DFT results

compound  symmetry  case  method  remark  result
LaCuAl  P-62m, hexagonal  (11-21) surface plane  r2SCAN+rVV10  -  γ<sub>surf</sub> 1.27 J/m2
S_Ge substitutional impurity at the NiGe(001)∥Ge(001) interface  -  1.03×10¹⁴ atoms/cm²  HSE06  the Fermi level reaches a band edge; an idealized interface; the same calculation in r2SCAN failed its lab check  electron injection barrier at the contact 0.76 eV; Φ<sub>Bp</sub> -0.02 eV